Calculated properties

Within r2SCAN+rVV10, tetragonal AlHg<sub>2</sub>AgTe<sub>4</sub> (I-4, #82) is found to have a net spin moment of 0.00 μB/atom.

MnH2I5 (P1) was studied in r2SCAN+U+rVV10, where its net spin moment equals 0.00 μB/atom.